Formula; Space group; Method; Result
monoclinic CuNbSe2; P21/m; HSE06; calculated VBM–CBM gap 0.00 eV
cubic Zr4Os2N; Fd-3m; r2SCAN; "shortest Zr–N bond length 2.31 Å; shortest Zr–Os bond length 2.70 Å"